{"formula": "face-centered cubic Au (111) on hexagonal LaZn5 (0001), coincidence cell 2", "xc": "r2SCAN+rVV10", "W_sep [J/m^2]": 3.06, "minimum distance across the interface d_min [Å]": 2.49, "contact potential across the interface [eV]": 0.452}
{"formula": "BaCu6Ge2S8", "sg": "Pbcm, No. 57", "case": "Ge-on-Cu antisite (Ge_Cu), at (0.44, 0.59, 0.55) on a 8e lattice site", "xc": "r2SCAN with HSE06 band edges", "trap level E_t − E_v (+/0) [eV]": 1.04, "trap depth E_c − E_t (+/0) [eV]": 1.04, "trap level E_t − E_v (0/−) [eV]": 1.47, "trap depth E_c − E_t (0/−) [eV]": 0.62}
{"formula": "GaAs/Al0.0625Ga0.9375P0.6875Sb0.3125 heterostructure, coherently strained to (001)-oriented GaAs", "xc": "HSE06+SOC", "hole barrier from GaAs into Al0.0625Ga0.9375P0.6875Sb0.3125 [eV]": -0.153, "theoretical E_g(GaAs) [eV]": 1.304, "theoretical E_g(Al0.0625Ga0.9375P0.6875Sb0.3125) [eV]": 1.461}
{"formula": "Cs3PO2S2", "sg": "Imm2, No. 44", "xc": "PBEsol+U", "cell volume per atom [Å³ per atom]": 29.2}
{"formula": "ordered Ta0.5Nb0.5W0.5Mo0.5", "sg": "F-43m, No. 216", "xc": "mBEEF", "cell volume per atom [Å³ per atom]": 16.3}
{"formula": "Y4Ge2N", "sg": "I4/mmm, No. 139", "xc": "r2SCAN", "imaginary part of the dielectric constant due to interband transitions at 0.5 eV": 37, "imaginary part of the dielectric constant due to interband transitions at 0.75 eV": 19, "imaginary part of the dielectric constant due to interband transitions at 1 eV": 12, "imaginary part of the dielectric constant due to interband transitions at 1.25 eV": 9.0, "imaginary part of the dielectric constant due to interband transitions at 1.5 eV": 11, "imaginary part of the dielectric constant due to interband transitions at 2 eV": 14}
{"formula": "Li2TcBr6", "sg": "R-3, No. 148", "xc": "r2SCAN+rVV10", "ab-plane hole mass [m₀]": 4.9, "hole effective mass along [001] [m₀]": 3.9}
{"formula": "film of Sc3Si5 on ZnSe (110)", "xc": "r2SCAN", "interface energy [J/m^2]": 0.00}